{"compound": "Al2GaSb3", "space_group": "#9", "system": "antimony antisite on the gallium site", "method": "DD-RSH-CAM", "remark": "further charges may be stable", "transition level ε(2+/+) measured down from the CBM [eV]": 1.04}
{"compound": "TiGeO4", "space_group": "#65", "system": "native titanium interstitial", "method": "r2SCAN with HSE06 band edges", "remark": "further charges may be stable", "transition level ε(4+/3+) measured down from the CBM [eV]": 0.24}